formula & symmetry & case & method & remark & result \\
\hline
LaTaN3 & C2/m & - & DFT (r2SCAN) & - & m$_{h}$* along c 0.42 m_0; hole mass along the b-axis 2.4 m_0; m$_{h}$* (⊥ bc plane) 5.8 m_0 \\
tetragonal CuZn$_{2}$InSe$_{4}$ & I$\bar{4}$2m, No. 121 & H$_\text{i}$ center, in the growth that favours it most & r²SCAN with HSE06 band edges & further charges may be stable & defect formation energy ΔH$_{D}$,q (q = +1, E$_{F}$ = E$_{V}$) 0.92 eV; defect formation energy ΔH$_{D}$,q (q = 0, E$_{F}$ = E$_{V}$) 2.24 eV; defect formation energy ΔH$_{D}$,q (q = -1, E$_{F}$ = E$_{V}$) 3.37 eV \\
trigonal RbInSiO$_{4}$ & P31c, No. 159 & - & DFT (r2SCAN) & - & effective mass of holes in the a–b plane 9.3 m_0; m$_{h}$* along c 3.5 m_0 \\
KPbVCl6 & P312 & - & r²SCAN+U+rVV10 & - & m$_{e}$* 8.40 m_0 \\
rhombohedral Sr$_{4}$Ag$_{2}$In & R$\bar{3}$m, No. 166 & - & DFT (r2SCAN) & - & ρλ figure of merit along the worst transport axis 31.8 ×10⁻¹⁶ Ω m² \\
hexagonal Zr$_{3}$O & P6$_{3}$22, No. 182 & - & DFT (r2SCAN) & metallic, and in good metals electrons carry most of the heat & electronic thermal conductivity from the Wiedemann–Franz law at room temperature 6.6 W/(m·K); ratio of bulk modulus to shear modulus 2.30; v$_{l}$ 5.77 km s⁻¹; transverse speed of sound 3.02 km s⁻¹; average elastic wave velocity v$_{m}$ 3.38 km s⁻¹; Θ$_{D}$ 384 K; minimum lattice thermal conductivity 0.96 W/(m·K) \\
trigonal Na$_{4}$Mg(SCN)$_{6}$ & P$\bar{3}$1c, No. 163 & - & DFT (r2SCAN) & - & unsigned quadrupole coupling constant (QCC) of S 36.0 MHz; highest nuclear quadrupole resonance frequency of sulfur 18.0 MHz \\
trigonal Cs$_{2}$CoS$_{2}$F & P$\bar{3}$m1, No. 164 & - & DFT (PBEsol) & doubtful & static k value 13.7 \\
monoclinic Ba$_{2}$NbN$_{3}$ & C2/c, No. 15 & at 300 K & DFT (r2SCAN) & - & κ$_{ph}$ 1.9 W/(m·K); monoisotopic lattice thermal conductivity 1.9 W/(m·K); lattice thermal conductivity at a crystallite size of 100 nm 1.5 W/(m·K); lattice thermal diffusivity α$_{L}$ 1.1 mm²/s; C$_{V}$ per unit volume 1.70 MJ/(m³ K); heat-capacity-weighted anharmonic phonon linewidth as a percentage of frequency 2.9 \\
NiAs-type CuSn (10$\bar{1}$1) & P6$_{3}$/mmc, No. 194 & top layer Cu, then Sn & DFT (r2SCAN) & - & work function φ 4.24 eV \\
orthorhombic RhGa$_{2}$Ge & Cmcm, No. 63 & - & DFT (r2SCAN) & - & avg. Bader vol. (Rh) 17.9 Å3; avg. Bader vol. (Ga) 15.0 Å3; avg. Bader vol. (Ge) 16.4 Å3 \\
(O2)Mn2F9 & C2/c & - & r²SCAN+U+rVV10 & - & elastic tensor component C$_{46}$ -0.2 GPa \\
monoclinic AgCuP$_{2}$O$_{6}$ & C2/c, No. 15 & - & hybrid DFT (HSE06) & - & calculated band gap E$_{g}$ 3.32 eV \\
monoclinic Li$_{5}$PaO$_{5}$ & C2/m, No. 12 & - & DFT (r2SCAN) & - & hole effective mass at 3° from the c axis 1.2 m_0; hole eff. mass (3° from bc-plane normal) 2.5 m_0; hole mass along the b-axis 5.7 m_0 \\
RuCoAl2 & Fm-3m & - & MS1 & - & volume 12.4 Å^3/atom \\
Y$_{0.25}$La$_{0.75}$VO$_{3}$ & P2$_{1}$/c, No. 14 & disordered solid solution & r²SCAN+U & - & mean absolute spin magnetic moment within V atomic spheres 1.49 μ_B \\